Boltzmann equation in r2SCAN+U predicts that AlCoO₆Sm₂ (#14) has an average κ_lat (r2SCAN+U, 300 K) of 7.60 W/m-K, a κC/(κP + κC) at T = 300 K (r2SCAN+U phonon BTE) of 7 %, a κ_lat along the lowest-conductivity axis (T = 300 K, BTE, r²SCAN+U) of 7.03 W/m-K, a lattice thermal conductivity anisotropy κ_max/κ_min at 300 K (r2SCAN+U, BTE) of 1.18 and a r2SCAN+U average phonon linewidth-to-frequency ratio at 300 K of 1.9 %. Boltzmann equation in r2SCAN+U predicts that F₄Mn (#122) (temperature: 300) (remark: without scattering by spins) has an average κ_lat (r2SCAN+U, 300 K) of 0.52 W/m-K and a κ_lat along the lowest-conductivity axis (T = 300 K, BTE, r²SCAN+U) of 0.47 W/m-K.